DFT results

[r²SCAN] PdIrO4 (10-1) surface in P2/m, #10: non-dissociative H2 adsorption energy with the r2SCAN functional = -0.09 eV
[r²SCAN] calcite-type InBO3 (10-14) surface: non-dissociative H2 adsorption energy with the r2SCAN functional = -0.15 eV
[r²SCAN] TlLa4Te3 (001) surface in I4/mmm, #139: non-dissociative H2 adsorption energy with the r2SCAN functional = -0.17 eV